Calculated properties

Crystal; Symmetry; Method; States at the Fermi level per eV per atom of its element (Fe 3d); States at the Fermi level per eV per atom of its element (Hf 5d); States at the Fermi level per eV per atom of its element (Sb 5s); States at the Fermi level per eV per atom of its element (Sb 5p)
Fe₂HfSb; P6₃/mmc, #194; DFT (r2SCAN); 0.75; 0.36; 0.021; 0.15